First-principles data

r2SCAN+U gives rutile-type CoF2 (at 600 K) a κL of 4.7 W/m·K, a monoisotopic lattice thermal conductivity of 4.7 W/m·K, a phonon thermal conductivity for a grain size of 100 nm of 4.2 W/m·K, a lattice component of thermal diffusivity of 1.4 mm²/s, a constant-volume heat capacity of 3.40 MJ/(m³ K) and a Cv-weighted anharmonic phonon linewidth as % of frequency of 5.8.
r2SCAN predicts that LuScO3 (P63cm) (at 300 K) has an a-axis phonon thermal conductivity κph of 9.7 W/m·K, a lattice thermal conductivity along the b axis of 9.7 W/m·K and a lattice part of the thermal conductivity along c of 8.7 W/m·K. As measured, LuScO3 (cubic sesquioxide, Ia-3) has a thermal conductivity of 3.9 W/(m K) (single crystal, undoped).